DFT results

At the r2SCAN+rVV10 level, C12H12GdNaO12 in C2221 shows an on-site magnetic moment m_Gd of 6.87 μ_B. At the r2SCAN level, a sodium-on-zinc substitution next to a sodium-on-zinc substitution in wurtzite zinc oxide shows a (−/2−) defect level above the top of the valence band of 0.47 eV. According to vdW-DF-C09, an yttrium-on-gold substitution in A15 AuV3 (1 in 8) has a DOS near EF (about ±0.4 eV) of 1.377 states/eV per atom. At the r2SCAN+rVV10 level, Sc2CaTe4 in P2/m shows a calculated lowest direct bandgap including spin-orbit interaction of 0.17 eV. According to r2SCAN with HSE06 band edges, a lithium vacancy defect in Li8N2Te in I41md (site 16c at 0.19 0.25 0.55) (remark: further charges may be stable) has a zero-phonon line for electron capture in charge state 0 of 2.74 eV, a relaxation energy for electron capture in charge state 0 of 0.45 eV, a mean phonon energy ħω for electron capture at q = 0 of 65 meV, a lower bound on the HR factor for electron capture at charge 0 of 7.0, a classical ΔEb for nonradiative electron capture at charge 0 of 2.89 eV and a peak emission energy Eem for electron capture at charge 0 (if radiative) of 2.29 eV. At the r2SCAN level, AgCa5O6 in C2/m shows a magnetization M of 0.00 Bohr magnetons per atom. According to r2SCAN, TlCdSm in P63/mmc has a compression modulus of 62 GPa. At the r2SCANh level, Mg2SiO4 (magnesium orthosilicate) in P-3m1 (+3.6% uniaxial strain along [11-20]) shows a calculated direct gap Eg,dir of 6.386 eV. Experimentally, unstrained Mg2SiO4 (forsterite, Pnma) has an optical gap of 7.5 eV (single crystal, onset of absorption, possibly excitonic, band gap may be higher, optical transmission). At the r2SCAN + SOC level, hole-type charge carriers in NbO2 (niobium dioxide) in P2/c (remark: The undoped crystal's own electrons and holes change the coefficient by 10 μV/K or more up to 10²¹ per cm³ at 300 K, up to 10²¹ at 600 K and up to 10²¹ at 900 K, and the second set's often at heavier doping and lower temperature too. Those values, of which some even have their sign reversed, hang on the overlap, and on giving electrons and holes the same relaxation time. r2SCAN can close a real gap) shows a Seebeck coefficient (1e+18 cm⁻³ doping, 600 K) of 1 uV/K, a Seebeck coefficient (1e+19 cm⁻³ doping, 600 K) of 2 uV/K, a Seebeck coefficient (1e+20 cm⁻³ doping, 600 K) of 3 uV/K and a Seebeck coefficient (1e+21 cm⁻³ doping, 600 K) of 15 uV/K. At the PBEsol level, AlMgCa in Imma shows a lowest ω_opt(Γ) (< 0 if imaginary) of 127.4 cm-1, an electron-phonon coupling constant λ of 0.353 and an electronic mean free path at T = 300 K of 8.928 nm. At the r2SCAN+rVV10 level, CaHBr (calcium hydride bromide) in P4/nmm shows an energy of exfoliation of 17.1 meV Å⁻², an energy per atom required to isolate a layer from the bulk of 42 meV/atom, an ionization potential of the 2D sheet of 7.11 eV, a monolayer electron affinity of 2.44 eV and an overall nucleus-to-nucleus thickness of the 2D sheet of 5.32 Å. According to r2SCAN and r2SCAN+rVV10, Sn2HgMgP4 in I-4 (remark: signs depend on the cell's orientation) has an ionic Pockels tensor component r63^ion of 0.11 pm/V, an ionic Pockels tensor component r41^ion of 0.28 pm/V, an ionic Pockels tensor component r51^ion of -0.05 pm/V and an ionic Pockels tensor component r13^ion of -0.01 pm/V.